r²SCAN run on Tl2Cu2ZrSe4 [C2/m] finished: volume of the conventional unit cell (Z = 2) = 425.5 Å³
PET-OMat-S (machine-learned potential) run on InAu2Bi [#51] finished: unit cell volume = 200.8 Å³, number of formula units Z = 2